First-principles data

Q: What does r2SCAN meta-GGA give for Li₂AcAlO₄ (lithium actinium aluminum oxide) (I4̄2m, No. 121)?
A: The cell volume is 190.7 Å³ and the number of formula units Z is 2.

Q: What does DFT (PBE) give for α-cristobalite SiO₂ (P4₁2₁2, No. 92)?
A: The cell volume (Z = 4) is 184.3 Å³.

Q: What does r²SCAN+rVV10 give for MoTe (molybdenum telluride) (P6₃/m, No. 176)?
A: The cell volume (Z = 6) is 326.2 Å³ and the volume per atom is 27.18 Å³.

Q: What does LDA+SOC give for Ru₄RhPt intermetallic (P6̄m2, No. 187)?
A: The cell volume is 80.54 Å³ and the number of atoms in the cell is 6.

Task: estimate the r2SCAN meta-GGA result for SeMoO₆ (Cmmm, No. 65).
Answer: cell volume (48 atoms) 630.1 Å³

Task: estimate the MACE-MPA-0 (machine-learned potential) result for perovskite AlTi₃C.
Answer: cell volume (5 atoms) 71.63 Å³

Task: estimate the DFT (PBEsol) result for LiNi2CuB2 (P6222).
Answer: cell volume (18 atoms) 173.3 Å³

Q: What does DFT-LDA give for beta-Nb₂N?
A: The cell volume is 117.4 Å³ and the number of formula units Z is 3.

Task: estimate the r2SCAN meta-GGA result for FeHf₂ZrN₅ (iron hafnium zirconium nitride) (Pbam, No. 55).
Answer: cell volume 910.8 Å³ and number of atoms in the cell 72

Q: What does DFT (PBEsol) give for Ti₂Nb₅B (titanium niobium boride) (Cmcm, No. 63)?
A: The cell volume (32 atoms) is 499.2 Å³ and the volume per atom is 15.60 Å³.

Q: What does DFT (PBEsol) give for In₅Te₂Se₂S (R3m, No. 160)?
A: The cell volume (hexagonal axes) is 775.5 Å³ and the number of formula units Z is 3.

Task: estimate the r2SCAN meta-GGA result for LaAu₄In₂ intermetallic (I4/mmm, No. 139).
Answer: cell volume 296.2 Å³ and number of atoms in the cell 14

Q: What does r²SCAN+rVV10 give for ZrSnO₄ (zirconium tin oxide) (Cmmm, No. 65)?
A: The cell volume (Z = 2) is 149.3 Å³ and the volume per atom is 12.44 Å³.

Q: What does r2SCAN meta-GGA give for Pb₂ZnWO₆ (lead zinc tungsten oxide) (Pmn2₁, No. 31)?
A: The cell volume is 278.6 Å³ and the number of formula units Z is 2.

Q: What does WC give for Cd₂HgSnS₄ (cadmium mercury tin sulfide) (Pmm2, No. 25)?
A: The cell volume (Z = 1) is 217.2 Å³.

Task: estimate the DFT (PBE) result for B2 AlCo.
Answer: cell volume 23.20 Å³ and number of formula units Z 1

Task: estimate the DFT (PBEsol) result for SrZn₅ intermetallic (P6/mmm, No. 191).
Answer: cell volume (6 atoms) 106.9 Å³

Q: What does r2SCAN meta-GGA give for Y₂SiI (Fd3̄m, No. 227)?
A: The cell volume is 1825 Å³ and the number of formula units Z is 16.

Q: What does PET-OMAD-S (machine-learned potential) give for ordered Al₀.₇₅Ga₀.₂₅P (P4̄3m, No. 215)?
A: The cell volume is 163.1 Å³ and the number of atoms in the cell is 8.

Task: estimate the r2SCAN meta-GGA result for CsCd₄Fe₅S₁₂ (cesium cadmium iron sulfide) (P1, No. 1).
Answer: cell volume (Z = 1) 527.6 Å³

Task: estimate the r²SCAN+rVV10 result for beta-Bi₂Pd.
Answer: cell volume (Z = 2) 147.7 Å³

Task: estimate the Stillinger-Weber (force field) result for Cd₅SSe₃Te (R3m, No. 160).
Answer: cell volume (hexagonal axes) 847.1 Å³ and number of formula units Z 3

Task: estimate the r²SCAN+rVV10 result for Rh₂LiSi₂ (rhodium lithium silicide) (P4/mbm, No. 127).
Answer: cell volume 132.9 Å³ and number of atoms in the cell 10

Q: What does GFN1-xTB (tight binding) give for ZrNbSe₄ (zirconium niobium selenide) (P2/m, No. 10) (remark: doubtful: it relaxed to a cell whose proportions differ from the given one's by over 8%)?
A: The cell volume is 124.0 Å³, the number of formula units Z is 1 and the volume per atom is 20.67 Å³.

Q: What does HSE06 hybrid DFT give for BaZn₂ intermetallic (Imma, No. 74)?
A: The cell volume (12 atoms) is 324.0 Å³.

Task: estimate the DFT (PBEsol) result for Mn₂AlPt intermetallic (P4/mmm, No. 123) (remark: not the ground state).
Answer: cell volume 52.17 Å³ and number of formula units Z 1

Q: What does r2SCAN meta-GGA give for YAlSe₃ (yttrium aluminum selenide) (Pnma, No. 62)?
A: The cell volume is 428.4 Å³, the number of atoms in the cell is 20 and the volume per atom is 21.42 Å³.

Q: What does r2SCAN meta-GGA give for Y2BiO2 (I4/mmm)?
A: The cell volume (10 atoms) is 201.9 Å³.

Task: estimate the PET-OMat-S (machine-learned potential) result for Fe₅CdO₈ (iron cadmium oxide) (F4̄3m, No. 216).
Answer: cell volume 666.1 Å³, number of formula units Z 4 and volume per atom 11.89 Å³

Task: estimate the rVV10 result for L12 Rh₃Ta (Pm3̄m, No. 221).
Answer: cell volume (4 atoms) 60.44 Å³

Task: estimate the r2SCAN meta-GGA result for Cd₂Si₃Se₇S (P1, No. 1).
Answer: cell volume (Z = 1) 345.8 Å³ and volume per atom 26.60 Å³

Q: What does PET-MAD-S 1.6 (machine-learned potential) give for TaMo2VSi4 (Pmm2) (remark: doubtful: it relaxed to a cell whose proportions differ from the given one's by over 8%)?
A: The cell volume is 115.2 Å³ and the number of formula units Z is 1.